Calculations on ScIn2Ga2N5 (Imm2) with r2SCAN yield a volume of the unit cell of 271.7 Å³ and a number of formula units Z of 2.
Calculations on BiSbAs2 (R3m, no. 160) with optPBE-vdW yield a volume of the unit cell (hexagonal axes) of 360.2 Å³ and a number of atoms in the cell of 12.
With MACE-MPA-0 (machine-learned potential), we obtain for Ca3Ga2O6 (I4/mmm) a volume of the unit cell of 281.1 Å³ and a number of formula units Z of 2.
With HSE06, we obtain for HfW (P4/nmm, no. 129) a volume of the unit cell (4 atoms) of 75.47 Å³.
Calculations on Sr2InBi5 (Cmmm) with PET-MAD-S 1.6 (machine-learned potential) yield a volume of the unit cell (16 atoms) of 506.5 Å³ and a volume per atom of 31.66 Å³.
Calculations on Pt2RhCo4Ni (P4/mmm) with MACE-MPA-0 (machine-learned potential) yield a volume of the unit cell (Z = 1) of 102.4 Å³.
With PBE+U, we obtain for Ag2CoCrF7 (Imma, no. 74) a volume of the unit cell (Z = 4) of 615.1 Å³.
Calculations on TaRuP (F-43m, no. 216) with r2SCAN yield a volume of the unit cell of 196.9 Å³, a number of atoms in the cell of 12 and a volume per atom of 16.41 Å³.
With HSE06+D3, we obtain for CsTlO2 (I-42d, no. 122) a volume of the unit cell of 335.7 Å³ and a number of formula units Z of 4.
Calculations on Ca2MgN2 (C2/m, no. 12) with r2SCAN+rVV10 yield a volume of the unit cell (Z = 4) of 343.0 Å³ and a volume per atom of 17.15 Å³.
Calculations on TiV3O8 (Immm, no. 71) with SevenNet-l3i5 (machine-learned potential) yield a volume of the unit cell of 250.2 Å³ and a number of formula units Z of 2.
With r2SCAN, we obtain for TiVW4 (C2/m, no. 12) a volume of the unit cell of 185.5 Å³ and a number of atoms in the cell of 12.
Calculations on LuMoO4Br (P-1, no. 2) with HSE06 yield a volume of the unit cell of 243.1 Å³ and a number of formula units Z of 2.
Calculations on MoO3 (P-42_1m, no. 113) with AM05 yield a volume of the unit cell (Z = 4) of 225.3 Å³.
With r2SCAN+D3(BJ)+SOC, we obtain for SbN2Se2 (C2/m, no. 12) a volume of the unit cell of 253.5 Å³, a number of formula units Z of 2 and a volume per atom of 25.35 Å³.
Calculations on CaPd2GeP (Fmm2, no. 42) with MACE-MPA-0 (machine-learned potential) yield a volume of the unit cell (Z = 4) of 360.8 Å³.
Calculations on Gd4Te7 (P-4m2, no. 115) with r2SCAN+rVV10 yield a volume of the unit cell of 336.5 Å³, a number of formula units Z of 1 and a volume per atom of 30.59 Å³.
Calculations on MnS2 (Pa-3, no. 205) with r2SCAN yield a volume of the unit cell of 168.8 Å³ and a number of atoms in the cell of 12.
With r2SCAN+rVV10, we obtain for CdZnTe2 (R3m, no. 160) a volume of the unit cell (hexagonal axes) of 375.6 Å³ and a number of formula units Z of 3.
With r2SCAN+rVV10, we obtain for Ho5NiBi2 (Pnma, no. 62) a volume of the unit cell of 847.0 Å³ and a number of formula units Z of 4.
Calculations on SrCo2NiF8 (P2/m) with PBEsol (remark: not the ground state) yield a volume of the unit cell of 154.8 Å³ and a number of atoms in the cell of 12.
Calculations on CrFe4Pd (F-43m, no. 216) with HSEsol yield a volume of the unit cell of 324.3 Å³ and a number of formula units Z of 4.
With WC, we obtain for defect chalcopyrite MgGa2Se4 a volume of the unit cell (Z = 2) of 354.8 Å³.
With r2SCAN, we obtain for Pd3Zn4 (I4/mmm) a volume of the unit cell of 194.7 Å³ and a number of atoms in the cell of 14.
Calculations on SnGe7 (P-43m, no. 215) with r2SCAN yield a volume of the unit cell of 194.6 Å³ and a number of formula units Z of 1.
Calculations on Co9CuPd2 (Immm, no. 71) with HSE06 (remark: doubtful: the cell isn't fully relaxed) yield a volume of the unit cell (24 atoms) of 307.5 Å³.
With SevenNet-l3i5 (machine-learned potential), we obtain for Pb4Cd3Te3Se4 (Cm, no. 8) a volume of the unit cell (28 atoms) of 833.6 Å³.
With rigid-ion Morse (force field), we obtain for Zr2GeSiO8 (P2/m, no. 10) a volume of the unit cell of 129.4 Å³, a number of formula units Z of 1 and a volume per atom of 10.79 Å³.
Calculations on ordered PdSe0.75S1.25 (R3, no. 146) with PBE yield a volume of the unit cell (hexagonal axes, 36 atoms) of 682.1 Å³.
With AM05, we obtain for rhombohedral LaGaO3 a volume of the unit cell (hexagonal axes, Z = 6) of 355.7 Å³ and a volume per atom of 11.86 Å³.
Calculations on RuSn4 (Ccce, no. 68) with PBEsol yield a volume of the unit cell (Z = 4) of 455.1 Å³.
With r2SCAN, we obtain for Ni3Rh4 (Cm, no. 8) a volume of the unit cell (14 atoms) of 176.0 Å³.